Computed values

RuNiFe₂P₂ (space group Pmc2₁) was studied in DFT-r2SCAN, where its ρλ along the worst axis equals 30.6 ×10⁻¹⁶ Ω m² and its spin polarization of the current equals 22 %. Mo₂NbZr (space group P4/mmm) was studied in DFT-r2SCAN, where its ρλ along the worst axis equals 6.00 ×10⁻¹⁶ Ω m². Within DFT-r2SCAN, MgGa14Sn (space group Amm2) is found to have a ρλ along the worst axis of 17.2 ×10⁻¹⁶ Ω m². Within DFT-r2SCAN, Zn₂PdBa (space group R3m) is found to have a ρλ along the worst axis of 23.1 ×10⁻¹⁶ Ω m². Within DFT-r2SCAN, Sn₂AgSr (space group Cmcm) is found to have a ρλ along the worst axis of 28.2 ×10⁻¹⁶ Ω m². Within DFT-r2SCAN, CaRh3GeSi (space group P-6m2) is found to have a ρλ along the worst axis of 32.8 ×10⁻¹⁶ Ω m². Within DFT-r2SCAN, Zr3Mn2Ni (space group P4/mmm) is found to have a ρλ along the worst axis of 76.6 ×10⁻¹⁶ Ω m². Mn₂Nb₄Si₅ (space group Ibam) was studied in DFT-r2SCAN, where its ρλ along the worst axis equals 80.6 ×10⁻¹⁶ Ω m². Within DFT-r2SCAN, SmPdZn (space group P-62m) is found to have a ρλ along the worst axis of 20.5 ×10⁻¹⁶ Ω m². Within DFT-r2SCAN, MoV₂Ta (space group P4/mmm) is found to have a ρλ along the worst axis of 9.31 ×10⁻¹⁶ Ω m². Ga₂Ir₂Ca (space group P4/nmm) was studied in DFT-r2SCAN, where its ρλ along the worst axis equals 47.0 ×10⁻¹⁶ Ω m². Ca2BN2 (space group I4/mmm) was studied in DFT-r2SCAN, where its ρλ along the worst axis equals 78.8 ×10⁻¹⁶ Ω m² and its spin polarization of the current equals -47 %.